[r2SCAN] HfZrAg6 in Pmm2: Hf 5d contribution to N(EF) in states per eV per Hf atom = 1.44, Zr 4d contribution to N(EF) in states per eV per Zr atom = 1.72, Ag 4d contribution to N(EF) in states per eV per Ag atom = 0.069
[r2SCAN] tetragonal SnPd4Sr2Sb3 in P-4m2, tetragonal: Sr 4d contribution to N(EF) in states per eV per Sr atom = 0.38, Pd 4d contribution to N(EF) in states per eV per Pd atom = 0.32, Sn 5s contribution to N(EF) in states per eV per Sn atom = 0.14, Sn 5p contribution to N(EF) in states per eV per Sn atom = 0.39, Sb 5s contribution to N(EF) in states per eV per Sb atom = 0.053, Sb 5p contribution to N(EF) in states per eV per Sb atom = 0.56
[r2SCAN] Sc3Ni2Zn3 in P-62m: Sc 3d contribution to N(EF) in states per eV per Sc atom = 0.91, Ni 3d contribution to N(EF) in states per eV per Ni atom = 0.31, Zn 3d contribution to N(EF) in states per eV per Zn atom = 0.009
[r2SCAN] tetragonal Pd3MgLa2Sb4 in P-4m2, tetragonal: La 5d contribution to N(EF) in states per eV per La atom = 0.45, La 4f contribution to N(EF) in states per eV per La atom = 0.070, Pd 4d contribution to N(EF) in states per eV per Pd atom = 0.19, Sb 5s contribution to N(EF) in states per eV per Sb atom = 0.039, Sb 5p contribution to N(EF) in states per eV per Sb atom = 0.22